Calculations on monoclinic HfBaGe₂O₇ [#5] with r2SCAN meta-GGA (remark: signs depend on the cell's orientation) yield an optical-phonon contribution to the Pockels tensor element r32 of -1.79 pm/V, an optical-phonon contribution to the Pockels tensor element r43 of -1.76 pm/V, an optical-phonon contribution to the Pockels tensor element r41 of 1.02 pm/V, an optical-phonon contribution to the Pockels tensor element r12 of -0.93 pm/V, an optical-phonon contribution to the Pockels tensor element r52 of 0.45 pm/V and an optical-phonon contribution to the Pockels tensor element r61 of 0.33 pm/V.
With r2SCAN+rVV10 with HSE06 band edges, we obtain for the selenium self-interstitial in B1 barium monoselenide (at the defect's most favorable μ limit) a formation energy ΔE_f with the Fermi level at the center of the bandgap of 1.46 eV.
Calculations on Zr3GeO8 [I-42m] with r2SCAN meta-GGA yield an E above hull of 2 meV/atom, a cohesive energy of the solid of 6.91 eV atom⁻¹ and a mass density of 5.97 g/cm³.
Calculations on rhombohedral CaRb₂P₂O₆ [#166] with r2SCAN meta-GGA yield a r2SCAN-calculated gap in the absence of spin-orbit effects of 5.55 eV.